Computed values

When Sc₂TeSe₂ (Immm) is calculated with perturbation theory (r2SCAN), the high-frequency dielectric constant used as input to AMSET is 9.8.

When stannite Cu₂ZnSiTe₄ (I4̄2m) (temperature: 600, bands: hse06, carriers: holes, doping: 19) is calculated with perturbation theory (r2SCAN), the high-frequency dielectric constant used as input to AMSET is 11.1.

When LiZr₂N₃ (Cmcm) is calculated with perturbation theory (r2SCAN), the high-frequency dielectric constant used as input to AMSET is 7.5.

We ran perturbation theory (r2SCAN) on AgCuInGaTe₄ (I4̄) (temperature: 900, bands: hse06, carriers: holes, doping: 19) and found that its high-frequency dielectric constant used as input to AMSET is 10.9.